DFT results

| Compound | Space group | Method | Cell volume V [Å³] | Number of atoms in the cell |
|---|---|---|---|---|
| Nb2Co2GaAs | I-42d | DFT (r2SCAN) | 364.3 | 24 |